Formula	Symmetry	Functional	Result
KPrS2	R-3m	r2SCAN+rVV10	electric field gradient V_zz at K -1.19 ×10²¹ V/m²; asymmetry parameter of the electric field gradient at K 0.00; K quadrupolar coupling constant C_Q (absolute value) 1.74 MHz; highest NQR transition frequency for K 0.871 MHz; electric field gradient V_zz at S 0.103 ×10²¹ V/m²; asymmetry parameter of the electric field gradient at S 0.00
AgTi4Se8	F-43m	r2SCAN meta-GGA	electric field gradient V_zz at Ag 0.24 ×10²¹ V/m²; asymmetry parameter of the electric field gradient at Ag 0.00; electric field gradient V_zz at Ti 1.50 ×10²¹ V/m²; asymmetry parameter of the electric field gradient at Ti 0.43; Ti quadrupolar coupling constant C_Q (absolute value) 8.96 MHz; highest NQR transition frequency for Ti 1.88 MHz